{"formula": "Pb3 Se2 Te2 Zn1", "sg": "R3̄m", "xc": "GGA-PBEsol", "unit cell volume (hexagonal axes, 24 atoms) [Å³]": 671.2, "volume per atom [Å³]": 27.97}
{"formula": "Ir3 Ni1", "sg": "P6̄m2", "xc": "r2SCAN meta-GGA", "unit cell volume (Z = 1) [Å³]": 53.82}
{"formula": "Ba1 Bi1 Cd1 H1", "sg": "P3m1", "xc": "r2SCAN meta-GGA", "unit cell volume (Z = 1) [Å³]": 109.2}
{"formula": "Ni3Nb7O20", "sg": "Cmmm", "xc": "r2SCAN meta-GGA", "unit cell volume (Z = 2) [Å³]": 679.2}